Sr3Na3P2Sb in #189
functional: DFT-PBEsol
elastic Debye temperature: 308.6 K

Mg2AlSn in I4/mmm
functional: DFT-HSE06
elastic Debye temperature: 275.1 K

Nb2TaSi6 in #21
functional: PET-OMAD-S (machine-learned potential)
elastic Debye temperature: 568.4 K

BiCaCs in #129, at 3 GPa
functional: DFT-PBEsol
elastic Debye temperature: 114.3 K

NbRb3O4 in #121
functional: DFT (LDA)
elastic Debye temperature: 181.5 K

InFe3Ir4O14 in R-3m
functional: PET-OMat-S (machine-learned potential)
remark: not the ground state
elastic Debye temperature: 443.7 K

SnCdGePAs in #1
functional: DFT-PBEsol
elastic Debye temperature: 244.0 K

Co2Ni3 in C2/m
functional: MEAM (force field)
elastic Debye temperature: 475.5 K

Ge3Si2C in #119
functional: DFT (LDA)
elastic Debye temperature: 511.9 K

CdLi2SiS4 in #82
functional: DFT-PBEsol
elastic Debye temperature: 301.3 K

hafnium disilicide in #11
functional: DFT-r2SCAN
elastic Debye temperature: 456.3 K

SnPbK2As2 in #156
functional: DFT-PBEsol
elastic Debye temperature: 186.8 K